Computed values

crystal  symmetry  case  functional  result
ZnV₁.₅Cr₀.₅O₄  I4₁/a, #88  disordered solid solution  r2SCAN+U  mixing energy 3.8 meV atom⁻¹; Ω (regular solution model) 0.071 eV per shared site; ρ_calc 5.21 g cm⁻³
GeTe₀.₇₅₆Se₀.₂₄₄  R3m, #160  disordered solid solution  r2SCAN+rVV10  mixing energy 8.3 meV atom⁻¹; Ω (regular solution model) 0.090 eV per shared site; ρ_calc 5.95 g cm⁻³; relative volume of mixing ΔV_mix/V_Vegard 0.7 %
Fe₀.₂₅Ga₁.₇₅O₃  R3̄c, #167  disordered solid solution  r2SCAN+U  mixing energy 8.3 meV atom⁻¹; Ω (regular solution model) 0.191 eV per shared site; ρ_calc 6.29 g cm⁻³; relative volume of mixing ΔV_mix/V_Vegard 0.2 %
IrRhP  Fm3̄m, #225  disordered solid solution  DFT-r2SCAN  mixing energy -2.9 meV atom⁻¹; Ω (regular solution model) -0.017 eV per shared site; ρ_calc 12.82 g cm⁻³; relative volume of mixing ΔV_mix/V_Vegard 0.0 %
Nb₁.₇₅Bi₀.₂₅O₅  C2/c, #15  disordered solid solution  DFT-r2SCAN  mixing energy 2.0 meV atom⁻¹; Ω (regular solution model) 0.064 eV per shared site; ρ_calc 5.72 g cm⁻³; relative volume of mixing ΔV_mix/V_Vegard 0.0 %
Mg0.75Mn0.25Se  P63mc  random alloy  r2SCAN+rVV10  mixing energy 6.2 meV atom⁻¹; Ω (regular solution model) 0.066 eV per shared site; ρ_calc 3.57 g cm⁻³; relative volume of mixing ΔV_mix/V_Vegard 0.3 %
ZnV0.5Cr1.5O4  Fd-3m  random alloy  r2SCAN+U  mixing energy 4.0 meV atom⁻¹; Ω (regular solution model) 0.074 eV per shared site; ρ_calc 5.31 g cm⁻³; relative volume of mixing ΔV_mix/V_Vegard 0.1 %
Sr₂Co₀.₂₅Ca₀.₇₅WO₆  P1̄, #2  disordered solid solution  r2SCAN+U  mixing energy 2.4 meV atom⁻¹; Ω (regular solution model) 0.130 eV per shared site; ρ_calc 6.13 g cm⁻³; relative volume of mixing ΔV_mix/V_Vegard 0.0 %
Gd₀.₂₅Y₁.₇₅WO₆  P2₁2₁2₁, #19  disordered solid solution  DFT-r2SCAN  mixing energy 0.4 meV atom⁻¹; Ω (regular solution model) 0.018 eV per shared site; net spin magnetic moment per atom 0.00 μB per atom; ρ_calc 6.71 g cm⁻³; relative volume of mixing ΔV_mix/V_Vegard 0.0 %
VFeO₃  R3̄c, #167  disordered solid solution  r2SCAN+U  mixing energy 7.1 meV atom⁻¹; Ω (regular solution model) 0.071 eV per shared site; ρ_calc 5.06 g cm⁻³; relative volume of mixing ΔV_mix/V_Vegard 0.1 %
BeTe₀.₁₀₈Se₀.₈₉₂  F4̄3m, #216  disordered solid solution  DFT-r2SCAN  mixing energy 14.7 meV atom⁻¹; Ω (regular solution model) 0.306 eV per shared site; ρ_calc 4.36 g cm⁻³; relative volume of mixing ΔV_mix/V_Vegard 0.1 %
Hf₀.₇₅Ti₀.₂₅O₂  P2₁/c, #14  disordered solid solution  DFT-r2SCAN  mixing energy 18.3 meV atom⁻¹; Ω (regular solution model) 0.293 eV per shared site; ρ_calc 8.84 g cm⁻³; relative volume of mixing ΔV_mix/V_Vegard 0.7 %
Co₂FeAl₀.₅Si₀.₅  Fm3̄m, #225  disordered solid solution  DFT-r2SCAN  mixing energy -20.7 meV atom⁻¹; Ω (regular solution model) -0.331 eV per shared site; net spin magnetic moment per atom 1.37 μB per atom; ρ_calc 7.50 g cm⁻³; relative volume of mixing ΔV_mix/V_Vegard -0.1 %
CuBS₀.₇₅Se₁.₂₅  I4̄2d, #122  disordered solid solution  DFT-r2SCAN  mixing energy 12.4 meV atom⁻¹; Ω (regular solution model) 0.106 eV per shared site; ρ_calc 5.18 g cm⁻³; relative volume of mixing ΔV_mix/V_Vegard 0.0 %
Cu₃As₀.₇₅Sb₀.₂₅Se₄  I4̄2m, #121  disordered solid solution  DFT-r2SCAN  mixing energy 1.2 meV atom⁻¹; Ω (regular solution model) 0.049 eV per shared site; ρ_calc 5.67 g cm⁻³; relative volume of mixing ΔV_mix/V_Vegard 0.1 %
Ca₀.₂₅Sr₀.₇₅MoO₄  I4₁/a, #88  disordered solid solution  DFT-r2SCAN  mixing energy 4.4 meV atom⁻¹; Ω (regular solution model) 0.141 eV per shared site; ρ_calc 4.59 g cm⁻³; relative volume of mixing ΔV_mix/V_Vegard 0.1 %